Computed values

* Hf7N8 (P-1, #2), (212) facet: the study of adsorption in HSE06+D4 (starting from r2SCAN's structures) H adsorption energy (HSE06+D4) -0.44 eV, S adsorption energy (HSE06+D4) -1.59 eV, HSE06-D4 adsorption energy of H relative to that of S 1.15 eV
* Ba2ZnUO6 (Fm-3m, #225), (110) facet: the study of adsorption in HSE06+D4 (starting from r2SCAN's structures) H adsorption energy (HSE06+D4) -0.88 eV